Formula & Symmetry & Functional & Result \\
\hline
BaMgGe & P213 & r2SCAN with spin–orbit coupling & valence spin splitting 8 meV; conduction spin splitting 0.00 meV \\
Tl2(OH)Cl & P21/m & r2SCAN with spin–orbit coupling & valence spin splitting 0.00 meV; valence spin splitting coefficient α 0.00 eV Å; conduction spin splitting 0.00 meV; conduction spin splitting coefficient α 0.00 eV Å \\
C$_6$H$_8$N$_4$O$_2$ & P2$_1$/c, #14 & r2SCAN with spin–orbit coupling & valence spin splitting 0.00 meV; valence spin splitting coefficient α 0.00 eV Å; conduction spin splitting 0.00 meV; conduction spin splitting coefficient α 0.00 eV Å \\
TaF$_5$ (tantalum pentafluoride) & Cc, #9 & r2SCAN with spin–orbit coupling & valence spin splitting 1 meV; conduction spin splitting 51 meV \\